DFT results

- Ca2Ni4RuGe3 (#115): r²SCAN + SOC MAE per unit volume -0.58 MJ/m³, MCA energy -0.58 meV per magnetic atom
- W3MoFe8 (P3m1): r²SCAN + SOC MAE per unit volume -3.16 MJ/m³, MCA energy -0.38 meV per magnetic atom, net spin magnetization 1.57 T
- Rb2CrBrCl3 (#41): r²SCAN + SOC MAE per unit volume -0.12 MJ/m³, MCA energy -0.15 meV per magnetic atom, net spin magnetization 0.23 T; vs experiment: Rb2CrBrCl3 (phase not stated): saturation magnetisation = 0.225 T
- Ni5Rh2Pt2 (#12): r²SCAN + SOC MAE per unit volume 0.22 MJ/m³, MCA energy 0.022 meV per magnetic atom, net spin magnetization 0.74 T
- HfMnRh2 (#123): r²SCAN + SOC MAE per unit volume -0.86 MJ/m³, MCA energy -0.34 meV per magnetic atom
- CoPt3 (#166): r²SCAN + SOC MAE per unit volume 8.19 MJ/m³, MCA energy 3.0 meV per magnetic atom, anisotropy field 35 T, hardness parameter κ 5.39, theoretical (BH)_max 70 kJ/m³, net spin magnetization 0.60 T; vs experiment: Co0.25Pt0.75 (alloy, disordered fcc, Fm-3m): magnetic anisotropy constant = 0.25 MJ/m³ (perpendicular anisotropy energy, (111)-textured 200 Å-class film grown at 200 °C on Pt underlayer); CoPt3 (Pm-3m): saturation magnetisation = 0.377 T
- RbCr3Se3 (#176): r²SCAN + SOC MAE per unit volume -0.67 MJ/m³, MCA energy -0.24 meV per magnetic atom
- ScCoPdAl (#216): r²SCAN + SOC MAE per unit volume -0.75 MJ/m³, MCA energy -0.28 meV per magnetic atom